Calculations on Cd3HgS4 in P3m1 with r2SCAN yield a volume of the unit cell of 205.2 Å³ and a number of formula units Z of 1.

Calculations on NbRuIrCo in Pmmm with LDA yield a volume of the unit cell of 53.35 Å³ and a number of atoms in the cell of 4.

Calculations on rhombohedral MgSiAs2 in R-3m, No. 166 with PBE yield a volume of the unit cell (hexagonal axes) of 234.4 Å³ and a number of formula units Z of 3.

With r2SCAN, we obtain for orthorhombic Zn3IrZr4 in Pmmm, No. 47 a volume of the unit cell of 145.6 Å³, a number of formula units Z of 1 and a volume per atom of 18.20 Å³.